Simulation summary

Y2ZrAl6 in No. 191 was studied in DFT (PBEsol), where its min. optical phonon freq. at Γ (imag. as negative) equals 128.9 cm⁻¹, its basal-plane ρ_e-ph at 300 K equals 31.61 micro-ohm cm, its phonon resistivity ρ_ph parallel to c at T = 300 K equals 9.065 micro-ohm cm, its electron-phonon mass enhancement parameter λ equals 0.239 and its electron mean free path at 300 K equals 10.62 nm. MgPd5Cd2 in I4/mmm was studied in DFT (r2SCAN), where its DOS within ~0.2 eV of E_F equals 0.218 states/eV per atom, its Voigt–Reuss–Hill shear modulus equals 40.06 GPa, its Hill-averaged Young's modulus equals 109.3 GPa, its stiffness matrix element C11 equals 198.1 GPa, its stiffness matrix element C12 equals 74.85 GPa and its stiffness matrix element C13 equals 130.1 GPa. Within DFT (r2SCAN), TiTa2N4 in Cmcm is found to have an enthalpy of formation of -1.34 eV/atom. Within r²SCAN with spin–orbit coupling, ThOsH6 in R-3m is found to have a VB spin splitting of 0.00 meV, a linear spin-splitting coefficient for holes of 0.00 eV Å, a conduction-band spin splitting of 0.00 meV and a spin-splitting parameter α of the conduction band of 0.00 eV Å.